[r2SCAN] cubic AuCu3Tc4Sc8 (Pm-3m): magnetic moment = 0.00 μB/formula unit
[BEEF-vdW] tetragonal MnNb2Si2 (P4/mbm) (remark: not the ground state): magnetic moment = 2.69 μB/formula unit
[PBE] trigonal Ce2S2Te (P-3m1) (remark: other calculations of this phase find no net moment): magnetic moment = 2.0 μB/formula unit
[r2SCAN] orthorhombic Gd3Ba3NaSi6O20 (Ama2): magnetic moment = 0.00 μB/formula unit
[r²SCAN+rVV10] YScS3 (Pnma): magnetic moment = 0.00 μB/formula unit
[r2SCAN] rhombohedral CrScAs2 (R-3m): magnetic moment = 2.90 μB/formula unit
[r²SCAN+rVV10] monoclinic RuCs4O4 (C2/m) (remark: other calculations of this phase find no net moment): magnetic moment = 2.00 μB/formula unit
[r²SCAN+rVV10] hexagonal Sn9Ni27CsTe18 (P-6m2): magnetic moment = 0.00 μB/formula unit
[r2SCAN] tetragonal Ni2SrAs2 (I4/mmm): magnetic moment = 0.00 μB/formula unit
[HSE06] orthorhombic CrCaOTe (Pmn21): magnetic moment = 0.37 μB/formula unit
[r2SCAN] rhombohedral HfMn3Li4S8 (R-3m): magnetic moment = 3.80 μB/formula unit
[LDA] orthorhombic Au5Fe2Si (Pbam) (remark: not the ground state): magnetic moment = 5.94 μB/formula unit
[r²SCAN+U] monoclinic VSrSi2O6 (C2/c): magnetic moment = 0.00 μB/formula unit
[r2SCAN] tetragonal V2HfScSi2 (I4mm): magnetic moment = 0.00 μB/formula unit
[r2SCAN] orthorhombic Hf3Si4AsTe (Pmmn): magnetic moment = 0.00 μB/formula unit
[WC] tetragonal Ag4NiPt5 (P4/mmm) (remark: another spin order may be lower): magnetic moment = 1.40 μB/formula unit
[r²SCAN+rVV10] BeZnSi2P4 (I-4): magnetic moment = 0.00 μB/formula unit
[r2SCAN] tetragonal Co2LaSb2 (P4/nmm): magnetic moment = 0.92 μB/formula unit
[r2SCAN] hexagonal ReWN2 (P63/mmc): magnetic moment = 0.00 μB/formula unit
[r2SCAN] tetragonal ZrSbH (P4/nmm): magnetic moment = 0.00 μB/formula unit
[r2SCAN] monoclinic Sn2Li2Se3 (C2/m): magnetic moment = 0.00 μB/formula unit
[PBE+U] CsNiF4 (P4/n): magnetic moment = 1.00 μB/formula unit
[r²SCAN+rVV10] orthorhombic RhF4 (Cmmm): magnetic moment = 0.00 μB/formula unit
[r²SCAN+rVV10] rock-salt ScSb: magnetic moment = 0.00 μB/formula unit